Calculated properties

TaGeSi (#107); DFT (PBE); conventional cell volume 93.80 Å³; number of formula units Z 2
rock-salt AgBr (Fm-3m); DFT (PBEsol); volume of the unit cell 182.6 Å³; number of formula units Z 4
Hg2PbTe3 (#164); DFT (r2SCAN); cell volume V (Z = 1) 181.4 Å³; volume per atom 30.24 Å³
LuLiO2 (#62); DFT (r2SCAN); conventional cell volume 188.6 Å³; number of atoms in the cell 16
Mg3Y2Ge2 (#2); SevenNet-l3i5 (machine-learned potential); unit cell volume 159.1 Å³; number of atoms in the cell 7; volume per atom 22.72 Å³
YUSi2O8 (I-4m2); r²SCAN+U; conventional cell volume (24 atoms) 291.8 Å³; volume per atom 12.16 Å³
PtPd2Sc8 (#12); DFT (r2SCAN); unit cell volume (22 atoms) 461.6 Å³
zinc blende mercury(II) selenide (#216); DFT (LDA); unit cell volume (8 atoms) 223.8 Å³
InMnPd2 (#47); DFT (r2SCAN); unit-cell volume (Z = 1) 64.68 Å³; volume per atom 16.17 Å³
In2AgSb (#8); BEEF-vdW; unit cell volume 208.7 Å³; number of formula units Z 2; volume per atom 26.09 Å³
Ga3AsP2 (#156); revPBE; unit cell volume 136.3 Å³; number of formula units Z 1; volume per atom 22.72 Å³
ZrHfScY3O10 (#8); DFT (PBE); unit cell volume 488.3 Å³; number of atoms in the cell 32
BeW4B4 (#63); DFT (r2SCAN); volume of the conventional unit cell 358.9 Å³; number of atoms in the cell 36
tantalum dioxide fluoride (#123); DFT (PBEsol); unit cell volume 60.60 Å³; number of atoms in the cell 4
Ni3CuCa8 (#6); PET-OMat-S (machine-learned potential); cell volume 346.8 Å³; number of atoms in the cell 12
YFeF6 (Fm-3m); DFT (PBEsol); volume of the conventional unit cell 550.1 Å³; number of atoms in the cell 32
Zn3Rh3Hf2 (#99); PET-OMAD-S (machine-learned potential); unit cell volume 122.5 Å³; number of atoms in the cell 8; volume per atom 15.31 Å³
CoNi3Cu2 (P4mm); EAM (force field); cell volume (Z = 1) 67.38 Å³; volume per atom 11.23 Å³
CuW4 (#139); MACE-MPA-0 (machine-learned potential); cell volume 152.5 Å³; number of formula units Z 2
w-boron monoarsenide; DFT (PBE); unit cell volume (4 atoms) 55.91 Å³
Cd8S2O3SeTe2 (Pmm2); DFT (PBEsol); cell volume V (16 atoms) 374.2 Å³
niobium tin carbide MAX phase (#194); PBE+D3; unit cell volume (8 atoms) 124.2 Å³
GaPS2Se2 (#5); WC; unit cell volume 285.2 Å³; number of atoms in the cell 12; volume per atom 23.77 Å³
Nb2PdSi2 (P4/mbm); DFT (PBEsol); volume of the conventional unit cell (10 atoms) 149.2 Å³; volume per atom 14.92 Å³